Simulation summary

At the r2SCAN level, HfFe6Ge6 (Immm) shows a Vzz at the Hf nucleus of -8.70 ×10²¹ V/m², an electric field gradient asymmetry η at the hafnium nucleus of 0.16, a modulus of the hafnium nuclear quadrupole coupling e²Qq/h of 709 MHz and a frequency of the uppermost Hf NQR line of 152 MHz. At the r2SCAN level, tetragonal spinel Cu2GeO4 shows a Vzz at the Cu nucleus of -10.1 ×10²¹ V/m², an electric field gradient asymmetry η at the copper nucleus of 0.10, a modulus of the copper nuclear quadrupole coupling e²Qq/h of 53.7 MHz, a frequency of the uppermost Cu NQR line of 26.9 MHz, a Vzz at the Ge nucleus of 0.53 ×10²¹ V/m² and an electric field gradient asymmetry η at the germanium nucleus of 0.01.